Calculated properties

When Sn7Mn2Y3 (space group Cmmm) is calculated with DFT-r2SCAN, the energy above hull (E_hull) is 147 meV/atom, the cohesive energy (E_coh) is 3.82 eV per atom, the total density of states (TDOS) at EF is 0.55 per eV per atom, the Sommerfeld constant without mass enhancement is 15.6 mJ/(mol K²), the crystal density is 6.75 g/cc and the formation enthalpy with spin-orbit coupling is -0.348 eV per atom.
We ran PBEsol+DMFT on FeRuP2 (space group P21/m) ((001)-plane biaxial strain: +0.5%) and found that its γel is 8.240 mJ/(mol K²).